First-principles data

compound  space group  theory  permittivity at 633 nm (ε1)  permittivity at 633 nm (ε2)
Fe4Ta3Ti  P4/mmm, tetragonal  r²SCAN  5.1  25